Computed values

Dy4SnSiS2 in I-4m2 by HSE06 hybrid DFT (remark: doubtful: the cell may not be fully relaxed) → unit cell volume 394.2 Å³, number of atoms in the cell 16
Ni3Ca6NaO12 in #5 by r2SCAN+U → unit cell volume 502.9 Å³, number of atoms in the cell 44, volume per atom 11.43 Å³
Pt3Pd3La4Li2 in #139 by r2SCAN meta-GGA → unit cell volume (24 atoms) 507.5 Å³, volume per atom 21.15 Å³
wurtzite BP in P63mc by DFT-LDA → unit cell volume 45.11 Å³, number of formula units Z 2